Computed values

chalcopyrite silver gallium telluride by HSE06 => total spin moment 0.00 μB per formula unit
PdAuTe$_{2}$ (space group P4/mmm, #123) by r2SCAN+rVV10 => total spin moment 0.00 μB per formula unit
Cs2CaBr4 (space group I4/mmm) by r2SCAN+rVV10 => total spin moment 0.00 μB per formula unit
Hf4Mn (space group Ibam) by r²SCAN (remark: another spin order may be lower) => total spin moment 1.18 μB per formula unit
Th7Fe3 (space group P63mc) by r²SCAN => total spin moment 0.00 μB per formula unit
Pt$_{3}$Ni$_{3}$Cd$_{2}$ (space group Pmmm, #47) by HSE06 (remark: another spin order may be lower) => total spin moment 2.86 μB per formula unit
high-temperature tetragonal niobium oxyphosphate by HSE06 => total spin moment 0.00 μB per formula unit
Li$_{2}$MgHg (space group F-43m, #216) by r²SCAN => total spin moment 0.00 μB per formula unit
In$_{5}$Ge (space group Cmmm, #65) by r²SCAN => total spin moment 0.00 μB per formula unit
Zr$_{2}$MnIr$_{3}$Si$_{4}$ (space group P-4m2, #115) by r²SCAN => total spin moment 0.00 μB per formula unit
Cs2VBr2Cl4 (space group I4/mmm) by r2SCAN+U+rVV10 => total spin moment 1.00 μB per formula unit
Cu6Al19Se32 (space group P-4) by r²SCAN (remark: the magnetic order is undecided) => total spin moment 0.98 μB per formula unit
BaSr2Sc6Zr6Sb6S3 (space group Pmmn) by r²SCAN => total spin moment 0.00 μB per formula unit
LiMgNiPt (space group F-43m, #216) by r²SCAN => total spin moment 0.00 μB per formula unit
beryllium bicarbonate (space group P4$_{1}$22, #91) by r2SCAN+rVV10 => total spin moment 0.00 μB per formula unit
FeCo$_{3}$ (space group P6$_{3}$/mmc, #194) by HSE06 => total spin moment 9.37 μB per formula unit
Zn$_{2}$In$_{2}$Te$_{5}$ (space group C2, #5) by r2SCAN+rVV10 => total spin moment 0.00 μB per formula unit
bromosilane (space group Cmc2$_{1}$, #36) by r2SCAN+rVV10 => total spin moment 0.00 μB per formula unit
C40 vanadium disilicide by PBEsol => total spin moment 0.00 μB per formula unit
Ca4V9C19 (space group Cmmm) by r²SCAN (remark: the magnetic order is undecided) => total spin moment 1.54 μB per formula unit
In$_{2}$Sn$_{2}$Te$_{3}$ (space group R-3m, #166) by r2SCAN+rVV10 => total spin moment 0.00 μB per formula unit
NiAsTe (space group P2$_{1}$3, #198) by r²SCAN => total spin moment 0.00 μB per formula unit
CaSnSiO5 (space group C2/c) by r2SCANh => total spin moment 0.00 μB per formula unit
Zr$_{2}$NTe$_{2}$ (space group P-3m1, #164) by vdW-DF-cx => total spin moment 0.00 μB per formula unit
NaBaZrSbO$_{6}$ (space group R-3, #148) by r²SCAN => total spin moment 0.00 μB per formula unit
TlV3O9 (space group C2/m) by r2SCAN+rVV10 => total spin moment 0.00 μB per formula unit
Hg$_{2}$BeTe$_{3}$ (space group Cmc2$_{1}$, #36) by r2SCANh => total spin moment 0.00 μB per formula unit
La$_{4}$YON$_{4}$ (space group C2/m, #12) by PBEsol => total spin moment 0.00 μB per formula unit
Mg$_{2}$Ir (space group I4/mmm, #139) by r²SCAN => total spin moment 0.00 μB per formula unit
LaFe$_{2}$C$_{2}$ (space group I4/mmm, #139) by r²SCAN => total spin moment 0.00 μB per formula unit
Sr$_{2}$YSbO$_{6}$ (space group P2$_{1}$/c, #14) by r2SCAN+rVV10 => total spin moment 0.00 μB per formula unit
GdNi2Al5 (space group C2/m) by r²SCAN (remark: another spin order may be lower) => total spin moment 7.14 μB per formula unit